First-principles data

Ba$_2$GaS$_5$Sb (#62) by r²SCAN+rVV10 => Ba RMS displacement per axis at 298 K 0.110 Å, Ga RMS displacement per axis at 298 K 0.101 Å, Sb RMS displacement per axis at 298 K 0.110 Å, S RMS displacement per axis at 298 K 0.112 Å
BaP$_4$Te$_2$ (#62) by r²SCAN+rVV10 => Ba RMS displacement per axis at 298 K 0.119 Å, P RMS displacement per axis at 298 K 0.100 Å, Te RMS displacement per axis at 298 K 0.117 Å
CaLaCoNbO6 (Pc) by r²SCAN+U => Ca RMS displacement per axis at 298 K 0.089 Å, La RMS displacement per axis at 298 K 0.078 Å, Co RMS displacement per axis at 298 K 0.069 Å, Nb RMS displacement per axis at 298 K 0.062 Å, O RMS displacement per axis at 298 K 0.085 Å
CuMnS$_4$Zr (#74) by r²SCAN => Cu RMS displacement per axis at 298 K 0.112 Å, Mn RMS displacement per axis at 298 K 0.095 Å, Zr RMS displacement per axis at 298 K 0.107 Å, S RMS displacement per axis at 298 K 0.100 Å
Br$_4$S$_9$V$_4$ (#129) by r²SCAN+rVV10 => V RMS displacement per axis at 298 K 0.113 Å, S RMS displacement per axis at 298 K 0.136 Å, Br RMS displacement per axis at 298 K 0.132 Å
cadmium phosphite (CdHPO$_3$) (#148) by r²SCAN => Cd RMS displacement per axis at 298 K 0.098 Å, H RMS displacement per axis at 298 K 0.168 Å, P RMS displacement per axis at 298 K 0.089 Å, O RMS displacement per axis at 298 K 0.114 Å
CrGaO$_6$Pd (#102) by r²SCAN => Pd RMS displacement per axis at 298 K 0.048 Å, Ga RMS displacement per axis at 298 K 0.062 Å, Cr RMS displacement per axis at 298 K 0.058 Å, O RMS displacement per axis at 298 K 0.069 Å
ZnNiF6 (R-3) by r²SCAN+U => Zn RMS displacement per axis at 298 K 0.086 Å, Ni RMS displacement per axis at 298 K 0.074 Å, F RMS displacement per axis at 298 K 0.105 Å
Cu$_2$Yb (#74) by r²SCAN => Yb RMS displacement per axis at 298 K 0.092 Å, Cu RMS displacement per axis at 298 K 0.102 Å
La3YFe4O12 (Pm) by r²SCAN+U => La RMS displacement per axis at 298 K 0.071 Å, Y RMS displacement per axis at 298 K 0.075 Å, Fe RMS displacement per axis at 298 K 0.063 Å, O RMS displacement per axis at 298 K 0.081 Å
pyrochlore terbium ruthenate by r²SCAN => Tb RMS displacement per axis at 298 K 0.074 Å, Ru RMS displacement per axis at 298 K 0.052 Å, O RMS displacement per axis at 298 K 0.071 Å
monoclinic bismuth manganite (#15) by r²SCAN+U => Bi RMS displacement per axis at 298 K 0.081 Å, Mn RMS displacement per axis at 298 K 0.068 Å, O RMS displacement per axis at 298 K 0.095 Å
gray arsenic by r²SCAN+rVV10 => As RMS displacement per axis at 298 K 0.105 Å
YGe (Pnma) by r²SCAN => Y RMS displacement per axis at 298 K 0.074 Å, Ge RMS displacement per axis at 298 K 0.080 Å
Ba4Nb3O10 (I4/mmm) by r²SCAN => Ba RMS displacement per axis at 298 K 0.078 Å, Nb RMS displacement per axis at 298 K 0.054 Å, O RMS displacement per axis at 298 K 0.080 Å
CaO$_4$V$_2$ (#70) by r²SCAN+U => Ca RMS displacement per axis at 298 K 0.082 Å, V RMS displacement per axis at 298 K 0.069 Å, O RMS displacement per axis at 298 K 0.081 Å